Computed values

cubic TiW (110) [bcc (110)] on top of zircon-type HfSiO₄ (101) was studied in r²SCAN+rVV10 (remark: this method failed a lab check: work of separation), where its ideal work of separation (W_sep) equals 1.93 J/m².
cubic ScS (100) on top of tetragonal Th₂N₂Te (103) was studied in r²SCAN+rVV10, where its shortest distance across the interface equals 2.15 Å and its interfacial dipole energy equals 0.0137 eV.